Calculated properties

According to r2SCAN meta-GGA, RhPdSrO6 in P312, No. 149 has a unit cell volume of 124.4 Å³, a number of atoms in the cell of 9 and a volume per atom of 13.82 Å³.
At the MS0 level, HfTeH2 in R3m shows a unit cell volume (hexagonal axes) of 162.2 Å³ and a number of atoms in the cell of 12.
According to PET-OMat-S (machine-learned potential), wurtzite GaN in P6_3mc, No. 186 has a unit cell volume of 47.02 Å³ and a number of atoms in the cell of 4.
According to DFT (PBEsol), Al5In2As7 in I-4m2, No. 119 has a unit cell volume (Z = 2) of 678.7 Å³ and a volume per atom of 24.24 Å³.
At the HSE06 hybrid DFT level, Ca3Nb2O8 in R-3m shows a unit cell volume (hexagonal axes, 39 atoms) of 566.6 Å³.
At the revPBE level, CuHgSe2O6 in P2_1/c, No. 14 (remark: it relaxed far from the starting structure) shows a unit cell volume (40 atoms) of 962.8 Å³.
According to PET-MAD-S 1.6 (machine-learned potential), Ba4SeS2Te in Pmmm has a unit cell volume of 292.8 Å³ and a number of formula units Z of 1.
At the r2SCAN meta-GGA level, K2In2SiGe3O12 in P1 shows a unit cell volume of 262.7 Å³ and a number of atoms in the cell of 20.